Simulation summary

ordered Cu₂Se₂.₅S₀.₅ (100) in Pmmn by r2SCAN → energy of oxygen adsorption with the regularized-restored SCAN (r²SCAN) functional 1.95 eV, r2SCAN Ead(OH) 0.66 eV, ΔE(O*) − ΔE(OH*) computed with r2SCAN 1.29 eV
La₅Ru₃In₂ in I2₁3 by r2SCAN → colour parameter L* 79, redness (a*) -1, b* coordinate in CIELAB colour space 1, C*ab 1